r2SCAN gives La2MgRh4Ge3 (space group P-4m2) (remark: metallic, and in good metals electrons carry most of the heat) a K/G of 3.60, a longitudinal speed of sound of 4.61 km s⁻¹, a v_t of 2.08 km s⁻¹, an average sound speed v_avg of 2.34 km s⁻¹, a T_Debye of 262 K and an amorphous limit of the lattice thermal conductivity of 0.69 W/mK.